Simulation summary

With HSE06 + SOC, we obtain for holes in InLiO$_{4}$Si [Pnma, No. 62] a thermopower S with 1e+18 carriers/cm³ at 600 K of 808 μV/K, a thermopower S with 1e+19 carriers/cm³ at 600 K of 610 μV/K, a thermopower S with 1e+20 carriers/cm³ at 600 K of 412 μV/K and a thermopower S with 1e+21 carriers/cm³ at 600 K of 215 μV/K.